Simulation summary

magnesium zinc oxide MgZn2O3 (P63mc) / HSE06 hybrid DFT / unit-cell volume: 142.8 Å³ / number of atoms in the cell: 12 / volume per atom: 11.90 Å³
Mo2CoNiSi2 (R3m) / DFT (PBEsol) / unit-cell volume (hexagonal axes): 250.8 Å³ / number of atoms in the cell: 18
InGaAlP3 (P3m1) / r2SCAN+D3(BJ) / unit-cell volume: 131.5 Å³ / number of atoms in the cell: 6
Co2N (Pbcn) / SevenNet-l3i5 (machine-learned potential) / unit-cell volume (12 atoms): 110.1 Å³
Ti-Pt-Pd compound Ti6PtPd (Pm-3) / EAM (force field) / unit-cell volume (8 atoms): 138.9 Å³
palladium nickel germanide PdNiGe2 (Pmn21) / MACE-MPA-0 (machine-learned potential) / unit-cell volume: 121.2 Å³ / number of formula units Z: 2 / volume per atom: 15.16 Å³
cesium lithium sulfide CsLiS2 (P3m1) / DFT (PBE) / unit-cell volume: 497.5 Å³ / number of formula units Z: 4
MgNiGe2O6 (R3) / r2SCAN+U / unit-cell volume (hexagonal axes): 289.8 Å³ / number of formula units Z: 3 / volume per atom: 9.660 Å³
HfTa2B2C2 (P-6m2) / r2SCAN meta-GGA / unit-cell volume (Z = 3): 222.4 Å³
Ga4PAs3 (Pmm2) / GFN1-xTB (tight binding) / unit-cell volume: 189.0 Å³ / number of formula units Z: 1
Mg2Ge2PBiAs2 (C2) / DFT (PBEsol) / unit-cell volume: 412.9 Å³ / number of atoms in the cell: 16
MgCdAlSi2N5 (P21) / HSE06 hybrid DFT / unit-cell volume: 442.0 Å³ / number of atoms in the cell: 40
Aurivillius-phase strontium bismuth tantalate (Cmc21) / r2SCAN meta-GGA / unit-cell volume (56 atoms): 775.6 Å³ / volume per atom: 13.85 Å³
CdGa4P4Se (R3m) / CHGNet 0.3.0+D3(BJ) (machine-learned potential) / unit-cell volume (hexagonal axes, Z = 3): 640.9 Å³
ordered Mg0.5Zn0.25Hg0.25Te (Amm2) / DFT (PBEsol) / unit-cell volume: 1031 Å³ / number of atoms in the cell: 32
potassium thallium iron fluoride KTl2FeF6 (C2/m) / r2SCAN+U / unit-cell volume: 347.0 Å³ / number of formula units Z: 2
MgSc2F8 (Amm2) / r2SCAN meta-GGA / unit-cell volume (22 atoms): 335.7 Å³
Sc-Zr-Ni compound ScZrNi2 (Fm-3m) / GAM / unit-cell volume (Z = 4): 266.8 Å³
nickel iron fluoride NiFeF5 (C2/m) / r2SCAN meta-GGA / unit-cell volume (Z = 4): 331.0 Å³ / volume per atom: 11.82 Å³
platinum tetrafluoride (I41md) / HSE06 hybrid DFT (remark: doubtful: two programs disagree under PBEsol) / unit-cell volume: 266.9 Å³ / number of formula units Z: 4
rubidium nitride RbN2 (I4/mmm) / DFT (PBEsol) / unit-cell volume (Z = 2): 125.4 Å³
MgZnCdSeTe2 (C2) / r2SCAN meta-GGA / unit-cell volume: 720.7 Å³ / number of atoms in the cell: 24 / volume per atom: 30.03 Å³
silver copper aluminum selenide AgCuAl2Se4 (I-4) / rev-vdW-DF2 / unit-cell volume: 377.6 Å³ / number of atoms in the cell: 16
TiMoSe4 (P-6m2) / GFN1-xTB (tight binding) (remark: doubtful: it relaxed to a cell whose proportions differ from the given one's by over 8%) / unit-cell volume (6 atoms): 119.0 Å³ / volume per atom: 19.83 Å³
Ho-Pd-Ga compound Ho4PdGa12 (Im-3m) / r2SCAN meta-GGA / unit-cell volume (34 atoms): 620.8 Å³
Hf-Pt-In compound HfPt2In3 (R3m) / r2SCAN meta-GGA / unit-cell volume (hexagonal axes, 18 atoms): 392.0 Å³
dysprosium orthogallate (Fddd) / r2SCAN meta-GGA / unit-cell volume (320 atoms): 3910 Å³
FeRh2Sn (I4/mmm) / DFT (PBEsol) / unit-cell volume (Z = 2): 116.8 Å³
Fe2Pt4SeS3 (Cm) / r2SCAN meta-GGA / unit-cell volume: 303.7 Å³ / number of formula units Z: 2
yttrium scandium aluminum nitride YScAlN3 (Imm2) / PET-OMat-S+D3(BJ) (machine-learned potential) / unit-cell volume: 137.4 Å³ / number of formula units Z: 2
CdI2-type nickel ditelluride / RPBE / unit-cell volume: 73.38 Å³ / number of atoms in the cell: 3
MgScTi (P3m1) / revTPSS / unit-cell volume (3 atoms): 62.15 Å³